DFT results

## HfAg2Cs2Se3S (P1, no. 1)
HSE06 results
crystal density: 5.310 g/cm^3
avg. NN distance rNN: 2.773 Å
a-axis length: 6.321 Å
b lattice parameter: 6.348 Å
c lattice constant: 7.889 Å
average distance between Se and its 3 nearest neighbours: 2.653 Å

## TaBO4 (I41/amd)
r2SCAN results
crystal density: 8.00 g/cm^3
E_coh: 7.18 eV atom⁻¹
experiment: density 7.86 g/cm³ (behierite)